Calculated properties

| Compound | Space group | Theory | Remark | Result |
|---|---|---|---|---|
| InMn | Pm-3m, #221 | HISS | not the ground state | magnetic moment 4.51 μB/formula unit |
| ZnKP | P-6m2, #187 | r²SCAN+rVV10 | - | net magnetic moment 0.00 μB per formula unit |
| Ir₃O₄ | Fd-3m, #227 | LDA | - | total magnetic moment per formula unit 0.00 μB |
| VCrTeBr₃ | Ima2, #46 | r²SCAN+U+rVV10 | the magnetic order is undecided | total magnetic moment 0.00 μB per formula unit |